{"compound": "Cu3Ni2", "space_group": "C2/m, No. 12", "method": "GGA-PBEsol", "lowest Γ-point phonon frequency excluding acoustic modes (imaginary reported as negative) [cm^-1]": 88.22}
{"compound": "ordered AuGaS1.5Se0.5", "space_group": "C2, No. 5", "method": "GAM", "lowest Γ-point phonon frequency excluding acoustic modes (imaginary reported as negative) [cm^-1]": 44.94}